compound & symmetry & method & remark & magnetization M [μB per atom] \\
\hline
CoSb$_{2}$O$_{4}$ & P4$_{2}$/m & r²SCAN+U & - & 0.0 \\
SrIn2 & P63/mmc & optB86b-vdW & - & 0.0 \\
Co2In & P63/mmc & HSE06 & doubtful: the run may have ended in a false, metastable or unconverged electronic or spin state & 1.3 \\
CuBr2 & C2/m & r²SCAN+rVV10 & - & 0.0 \\